{"formula": "Zn3O4", "sg": "No. 227", "xc": "PBEsol", "volume of the unit cell [Å³]": 594.1, "number of atoms in the cell": 56}
{"formula": "dilithium selenide", "sg": "No. 62", "xc": "r2SCAN", "cell volume V [Å³]": 201.0, "number of atoms in the cell": 12}
{"formula": "SnGePAs", "sg": "No. 160", "xc": "LDA", "unit-cell volume (hexagonal axes) [Å³]": 283.3, "number of atoms in the cell": 12}
{"formula": "Bi3CuO6", "sg": "No. 10", "xc": "MACE-MPA-0 (machine-learned potential)", "volume of the conventional unit cell [Å³]": 151.8, "number of formula units Z": 1}
{"formula": "Gd3O4I", "sg": "No. 166", "xc": "BEEF-vdW", "volume of the conventional unit cell (hexagonal axes) [Å³]": 452.6, "number of atoms in the cell": 24}
{"formula": "TiHfSrBaO6", "sg": "No. 25", "xc": "PW91", "unit cell volume (10 atoms) [Å³]": 137.1}
{"formula": "Ta3Mo", "sg": "P2/m", "xc": "PBEsol", "unit cell volume (4 atoms) [Å³]": 68.12, "volume per atom [Å³]": 17.03}
{"formula": "Mg2Cu4SiGeSe4S4", "sg": "No. 38", "xc": "PET-OMAD-S+D3(BJ) (machine-learned potential)", "unit cell volume [Å³]": 622.7, "number of formula units Z": 2}
{"formula": "PdTa", "sg": "No. 123", "xc": "PBEsol", "volume of the conventional unit cell [Å³]": 31.53, "number of atoms in the cell": 2}
{"formula": "ZnBaSb2", "sg": "No. 129", "xc": "PET-OMAD-S (machine-learned potential)", "volume of the conventional unit cell (8 atoms) [Å³]": 232.7}
{"formula": "Pd3ScB", "sg": "No. 221", "xc": "HSE06", "volume of the unit cell [Å³]": 73.93, "number of formula units Z": 1, "volume per atom [Å³]": 14.79}
{"formula": "V2H", "sg": "C222", "xc": "PBEsol", "unit cell volume [Å³]": 56.98, "number of atoms in the cell": 6}
{"formula": "VHfP", "sg": "No. 189", "xc": "r2SCAN", "remark": "doubtful", "unit cell volume [Å³]": 135.7, "number of formula units Z": 3}
{"formula": "GaInSTe", "sg": "No. 160", "xc": "PET-MAD-S 1.6+D3(BJ) (machine-learned potential)", "unit-cell volume (hexagonal axes) [Å³]": 338.2, "number of formula units Z": 3, "volume per atom [Å³]": 28.18}
{"formula": "beta1-Mg3Nd", "xc": "r2SCAN", "cell volume (16 atoms) [Å³]": 405.8, "volume per atom [Å³]": 25.36}
{"formula": "Sc3InN4", "sg": "P4/mmm", "xc": "PBEsol", "cell volume (8 atoms) [Å³]": 92.23}
{"formula": "Zn5Ag", "sg": "No. 65", "xc": "r2SCAN", "cell volume (12 atoms) [Å³]": 175.7, "volume per atom [Å³]": 14.64}
{"formula": "La2Li2K3CsCl12", "sg": "No. 115", "xc": "PBE", "volume of the conventional unit cell (20 atoms) [Å³]": 611.1}
{"formula": "TaHfC2", "sg": "No. 123", "xc": "PBE", "unit cell volume [Å³]": 47.27, "number of atoms in the cell": 4}
{"formula": "Y3Si7", "sg": "No. 65", "xc": "PBEsol", "unit-cell volume [Å³]": 367.5, "number of atoms in the cell": 20, "volume per atom [Å³]": 18.37}
{"formula": "MoTiBa2O6", "sg": "No. 225", "xc": "r2SCAN", "cell volume V (40 atoms) [Å³]": 521.2, "volume per atom [Å³]": 13.03}
{"formula": "Bi3SbO2S4", "sg": "Cm", "xc": "MACE-MPA-0+D3(BJ) (machine-learned potential)", "cell volume [Å³]": 440.8, "number of formula units Z": 2}
{"formula": "InLaAs", "sg": "No. 129", "xc": "r²SCAN+rVV10", "unit cell volume (6 atoms) [Å³]": 169.1}
{"formula": "strontium hafnium oxide", "sg": "No. 63", "xc": "PET-MAD-S 1.6+D3(BJ) (machine-learned potential)", "unit cell volume (Z = 8) [Å³]": 542.1, "volume per atom [Å³]": 13.55}